DFT results

NaTbSe2 in R-3m, at 600 K; r²SCAN+rVV10; median free path (heat carriers) 9.1 nm; median speed (heat carriers) 1.8 km/s; median lifetime (heat carriers) 5.3 ps